1. NiO (P42/mnm): DFT-PBE volume of the unit cell (8 atoms) 95.39 Å³
2. NdPbSb₃ (C2/m): r2SCAN+rVV10 volume of the unit cell (20 atoms) 603.2 Å³